DFT results

TiAs2O5 (P21) was studied in hybrid DFT (HSE06), where its net spin moment equals 0.00 μ_B/atom. AsAuO6Te (P-31c) was studied in DFT (r2SCAN), where its wavelength of the dip in R(λ) equals 450 nm and its R at the reflectance dip equals 11 %. A neutral vacancy on the Ca sublattice (VCa) in B2CaRh2 (Fddd) (Ca-rich) was studied in DFT (r2SCAN), where its unrelaxed E_form equals 3.60 eV and its total magnetic moment change ΔM equals 0.0 Bohr magnetons. Within DFT (r2SCAN), CoDy2Si2 (C2/m) is found to have a total magnetization excluding 4f moments of 0.00 μB per formula unit. Within PET-OMat-S (machine-learned potential), As2PdU (P4/nmm) is found to have an isotropic shear modulus μ (Hill approximation) of 54.21 GPa, a modulus of elasticity (Hill average) of 139.7 GPa, an elastic stiffness coefficient c11 of 173.2 GPa, an elastic stiffness coefficient c12 of 111.4 GPa, an elastic stiffness coefficient c13 of 67.51 GPa and an elastic stiffness coefficient c33 of 161.8 GPa. Within MACE-MPA-0 (machine-learned potential), NiTa4 (I4/m) is found to have an isotropic shear modulus μ (Hill approximation) of 40.60 GPa, a modulus of elasticity (Hill average) of 113.4 GPa, an elastic stiffness coefficient c11 of 234.8 GPa, an elastic stiffness coefficient c12 of 157.6 GPa, an elastic stiffness coefficient c13 of 163.4 GPa and an elastic stiffness coefficient c33 of 215.8 GPa. C3Ge7Si4 (R3m) was studied in BEEF-vdW, where its DOS near EF (about ±0.4 eV) equals 0.082 states/eV per atom. BrCN (Pmmn) (at 4 GPa) was studied in HSE06+D3, where its cell parameter a equals 3.620 Å, its unit cell dimension b equals 5.318 Å, its c-axis lattice parameter equals 5.601 Å, its crystallographic density Dx equals 3.263 g/cm3, its mean nearest-neighbour distance equals 1.359 Å and its shortest N nearest-neighbour distance equals 1.155 Å. When BrCN (Pmmn) at ambient pressure is measured, the density is 2.005 g/cm³. Within r²SCAN+rVV10 with HSE06 band edges, a N-for-Te substitution (NTe) in Al2BaTe4 (P4/nbm) (in the growth that favours it most) (remark: further charges may be stable) is found to have a midgap formation energy of 3.15 eV. triiron aluminide (Immm) was studied in DFT (r2SCAN), where its saturation magnetization equals 1.78 T and its Fermi-level spin polarization equals -24 %. In experiments on Fe3Al (Fm-3m), the saturation magnetisation is 1.1 T (293 K). Within r²SCAN+rVV10, NbSe8Ti3 (R-3m) is found to have a CIE 1976 lightness of 61, a colour parameter a* of 16, a color parameter b* of 5 and a metric chroma C*ab of 17. Within r²SCAN+rVV10 shifted to the HSE06 gap, Cu2HfRb2Te4 (C222) is found to have a calculated absorption onset relative to the band gap of 0.44 eV, a direct absorption onset at α = 10 μm⁻¹ of 2.78 eV, an α_dir(589 nm) of 0.00 per μm and a theoretical maximum power conversion efficiency of a 0.5 μm thick solar cell from direct absorption of 11.8 %. Within DFT (r2SCAN), the (001) surface of Sr2FeO4 (I4/mmm) (ending in O over Sr) is found to have a work function Φ of 2.54 eV. Within DD-RSH-CAM, Al on Mg's site in Mg4ZnSe5 (R3m) (site 3a at 0 0 0.4) is found to have an ε(0/+) − Ev of 3.95 eV and an Ec − ε(0/+) of 0.05 eV. Within DFT (r2SCAN), BPd2Rh4Sc2 (I4/mmm) is found to have a D(EF) of 0.72 per eV per atom. Within hybrid DFT (HSE06), AlH8N4Rb (P4/n) is found to have a calculated band gap Eg of 4.79 eV.